Simulation summary

With G0W0@r2SCAN, we obtain for CrO (Cmcm) (start: r²SCAN) an E$_{g}$ (G0W0/r2SCAN) of 2.53 eV, a G0W0/r2SCAN lowest spin-allowed direct bandgap of 2.67 eV, a CBM spin splitting (G0W0, r²SCAN starting point) of 0.00 eV and a valence band edge spin splitting (G0W0 on r2SCAN) of 0.00 eV.
With PBEsol, we obtain for AlB2-type NbB$_{2}$ (P6/mmm) a (ρλ)_ab of 6.160 10⁻¹⁶ Ω m² and a (ρλ)_c of 5.827 10⁻¹⁶ Ω m².